[r2SCAN+U] trigonal RuGaFeO₆ (P3̄1c): quadrupole coupling size (O) = 2.50 MHz, highest NQR line (O) = 0.678 MHz
[r2SCAN+rVV10] C9H4ClNO4 (P21/c): quadrupole coupling size (Cl) = 72.5 MHz, highest NQR line (Cl) = 36.6 MHz
[r2SCAN+rVV10] rhombohedral Zr₂SbSe₂ (R3̄m): quadrupole coupling size (Sb) = 81.4 MHz, highest NQR line (Sb) = 24.4 MHz, field gradient Vzz (Se) = 0.68 ×10²¹ V/m², field gradient's asymmetry (Se) = 0.00
[r2SCAN] hexagonal CoMnSi (P6̄2m): quadrupole coupling size (Co) = 19.2 MHz, highest NQR line (Co) = 3.80 MHz